Calculated properties

Tl2LaI5 [P2_1/m, #11] / r2SCAN+rVV10 / conventional cell volume 634.1 Å³ / number of formula units Z 2 / volume per atom 39.63 Å³
Cu7Ag [Fm-3m, #225] / HSE06 hybrid DFT / conventional cell volume (32 atoms) 408.4 Å³